First-principles data

compound	space group	theory	remark	result
Ag2 Ge2 Y1	I4/mmm	r²SCAN	-	unit cell volume 196.2 Å³; number of formula units Z 2
Al1 N1	-	WC	-	conventional cell volume (Z = 2) 42.15 Å³
In1 Lu1 O3	P2<sub>1</sub>/m	GGA-PBEsol	-	unit cell volume 151.7 Å³; number of atoms in the cell 10
Fe1 Hf3 Ir2	P4/mmm	GGA-PBEsol	-	unit cell volume 98.43 Å³; number of formula units Z 1
Cu1 Ta2 W2	I4/mmm	r²SCAN	-	unit-cell volume 159.3 Å³; number of formula units Z 2
Hf1 Pd1 Rh1 Zn1	I-4m2	r²SCAN	-	volume of the conventional unit cell 123.7 Å³; number of formula units Z 2
As1 Ga2 Sb1	P3m1	PET-OMat-S (machine-learned potential)	-	unit cell volume 107.7 Å³; number of atoms in the cell 4
MgZnO2	C2/m	rigid-ion Morse (force field)	-	unit cell volume 222.9 Å³; number of formula units Z 6
Ba1 Fe1 O6 Pt1	P-31c	r²SCAN	-	cell volume (Z = 2) 258.6 Å³; volume per atom 14.37 Å³
B1 Co1 Ti1	P-62m	r²SCAN	-	cell volume V 90.99 Å³; number of atoms in the cell 9
Hf1 O4 Sn1	Cmmm	AM05	-	volume of the conventional unit cell 149.2 Å³; number of atoms in the cell 12; volume per atom 12.43 Å³
Ge6 Ru7 Zr4	Im-3m	r²SCAN	-	cell volume V (34 atoms) 538.9 Å³; volume per atom 15.85 Å³
SnPtS4	P3m1	PBE+D3(BJ)	-	volume of the unit cell (Z = 1) 123.0 Å³
InBNSb	R3m	GGA-PBEsol	-	unit cell volume (hexagonal axes, Z = 3) 205.0 Å³
Ag1 Ga2 Li1 Te4	I-4	r²SCAN	-	cell volume 485.1 Å³; number of formula units Z 2
Mg1 O3 Ti1	C2/c	MACE-MPA-0 (machine-learned potential)	-	volume of the unit cell (40 atoms) 516.7 Å³; volume per atom 12.92 Å³
MnP-type NiSi	Pnma	GGA-PBEsol	-	volume of the unit cell 94.50 Å³; number of atoms in the cell 8; volume per atom 11.81 Å³
Pr4 Se3 Si1	I4/mmm	r2SCAN+rVV10	-	cell volume 439.0 Å³; number of formula units Z 2
Cs1 Se2 Sm1	R-3m	PET-OMat-S (machine-learned potential)	-	unit-cell volume (hexagonal axes) 413.5 Å³; number of formula units Z 3
Cu3 Mo1 O6	P-1	r²SCAN	-	unit cell volume (20 atoms) 233.6 Å³
NiRhAsO6	P-31c	r2SCAN+U	-	cell volume 181.8 Å³; number of formula units Z 2
C5 Pb1 Si4	R3m	GFN1-xTB (tight binding)	-	volume of the conventional unit cell (hexagonal axes, 30 atoms) 370.0 Å³
hexagonal CaAl<sub>2</sub>O<sub>4</sub>	-	r²SCAN	-	conventional cell volume (Z = 6) 535.9 Å³
NiWO4	P2/c	r²SCAN	not the ground state	unit cell volume 127.2 Å³; number of atoms in the cell 12
C<sub>38</sub>H<sub>52</sub>N<sub>2</sub>Te<sub>2</sub>	P-1	rVV10	doubtful: the cell isn't fully relaxed	volume of the conventional unit cell 832.1 Å³; number of formula units Z 1
Cu3 O14 Pb3 Sb2 W1	P321	CHGNet 0.3.0 (machine-learned potential)	-	cell volume V 357.1 Å³; number of atoms in the cell 23
S5 Sb2 Sc2 Se1	Pm	r2SCAN+D3(BJ)	-	unit cell volume 236.3 Å³; number of formula units Z 1
Hf1 O8 Zr3	P4/mmm	LDA	-	cell volume 126.5 Å³; number of formula units Z 1; volume per atom 10.54 Å³
Fe1 Li1 O6 Sn1 Zr1	R3	r²SCAN	not the ground state	volume of the conventional unit cell (hexagonal axes) 338.7 Å³; number of atoms in the cell 30
Ag1 P2 S6 Sc1	P-31c	HSE06+D3	-	unit cell volume (20 atoms) 403.8 Å³; volume per atom 20.19 Å³
Co2 Ge6 Mn3 Pt1	Cmmm	GGA-PBEsol	-	unit-cell volume (Z = 2) 351.1 Å³
Al2 As1 Ga1 Sb2	Imm2	GGA-PBE	-	volume of the unit cell (12 atoms) 334.1 Å³